First-principles data

Ag$_{4}$Sb$_{3}$S$_{8}$ (space group R$\bar{3}$m) was studied in r²SCAN, where its Ag-4d N(E$_{F}$) per eV per Ag atom equals 0.31, its Sb-5s N(E$_{F}$) per eV per Sb atom equals 0.57, its Sb-5p N(E$_{F}$) per eV per Sb atom equals 0.042 and its S-3p N(E$_{F}$) per eV per S atom equals 0.94.